[DFT (r2SCAN)] Mo3Zn3B in Fd-3m: magnetic moment = 0.00 μB per formula unit
[DFT (r2SCAN)] Rh2IrH2 in I4/mmm: total magnetic moment = 1.28 μB/formula unit